Computed values

r2SCAN+rVV10 predicts that amorphous Ti77Hf23 oxide (remark: a learned potential made the glass; this method failed its lab check; its conductivities tend to be low) has a κ$_{AF}$ at 300 K of 1.06 W/(m·K) and a thermal diffusivity α at 300 K of 0.397 mm²/s.
r2SCAN+rVV10 predicts that amorphous Si58H17N15O10 at 2.235 g/cm³ (remark: a learned potential made the glass; this method failed its lab check; its conductivities tend to be low) has a κ$_{AF}$ at 300 K of 0.629 W/(m·K) and a thermal diffusivity α at 300 K of 0.360 mm²/s.